Ti2Nb2C3 (space group R-3m) by PBEsol+DMFT → Sommerfeld parameter γ 7.917 mJ/(mol K²)
rhombohedral Pd₄HgO₈ (space group R3̄m, no. 166), keeping the Pd₄ZnO₈ lattice by PBEsol+DMFT → Sommerfeld parameter γ 28.08 mJ/(mol K²)